hybrid DFT (HSE06) gives strontium pyroniobate (Sr<sub>2</sub>Nb<sub>2</sub>O<sub>7</sub>) (Cmcm) a calculated band gap E<sub>g</sub> of 3.80 eV. Experiment gives Sr2Nb2O7 ((110) layered perovskite, Cmc21) a band gap of 4.1 eV. DFT (r2SCAN) gives Zr<sub>2</sub>IrP (P2<sub>1</sub>/m) a Fermi-level density of states g(E<sub>F</sub>) in the presence of SOC of 0.59 per eV per atom and a SOC-corrected cohesive energy of 6.44 eV/atom. DFT (r2SCAN) predicts that Ta4WCr (P4/mmm) has an incompressibility of 219 GPa. r²SCAN shifted to the HSE06 gap predicts that Ca<sub>2</sub>HfSnN<sub>4</sub> (P2/m) has a calculated onset–gap separation (E<sub>onset</sub> − E<sub>gap</sub>) of 0.22 eV, a lowest photon energy with direct absorption coefficient α<sub>dir</sub> ≥ 10 μm⁻¹ of 3.05 eV, a direct absorption coefficient at 589 nm of 0.00 per μm and a limiting efficiency of a 0.5-micrometre-thick solar cell based on the direct absorption spectrum of 11.6 %. HISS gives BaMnSnSb (Cmcm) a calculated band gap E<sub>g</sub> of 0.00 eV. DFT (r2SCAN) predicts that CaMgAmNbO<sub>6</sub> (Pc) has a N<sub>V</sub> (300 K) of 1e+20 cm^-3, a valence-band separation E<sub>v1</sub> − E<sub>v2</sub> within the VBM spin channel of 0.11 eV and an energy distance to the opposite-spin VBM of 2.17 eV. DFT (r2SCAN) predicts that FeNi<sub>5</sub>Ir<sub>2</sub> (Pbam) has a V/N of 11.8 A^3/atom. r²SCAN+D3(BJ) predicts that Nb<sub>5</sub>Se<sub>2</sub> (I4/mmm) has a D(E) averaged from about 0.2 eV below to about 0.2 eV above E<sub>F</sub> of 0.713 states/eV per atom. DFT (r2SCAN) gives Rb<sub>2</sub>Na<sub>2</sub>STe (P4mm) a V/N of 32.5 A^3/atom. r²SCAN+rVV10 gives hexagonal lithium phosphide a ρ<sub>calc</sub> of 1.48 g/cm³, a decomposition energy (negative if stable) of -111 meV/atom and an atomisation energy per atom of 2.89 eV/atom. As measured, Li3P (P63/mmc) has a density of 1.43 g/cm³ (hexagonal). DFT (r2SCAN) gives zinc hexafluorogermanate (ZnGeF<sub>6</sub>) (P-31c) an electron DOS effective mass of 0.51 m₀, a conduction-band effective DOS at room temperature of 9.2e+18 cm^-3, an energy separation to the next conduction band of 1.96 eV, a hole effective mass of 11 m₀, a m<sub>dh</sub>* of 22 m₀ and a N<sub>V</sub> (300 K) of 2.6e+21 cm^-3. hybrid DFT (HSE06) predicts that yttrium oxysulfate (Y<sub>2</sub>O<sub>2</sub>(SO<sub>4</sub>)) (C2/c) has a calculated lowest direct bandgap of 7.05 eV and a calculated band-gap energy (incl. SOC) of 6.97 eV.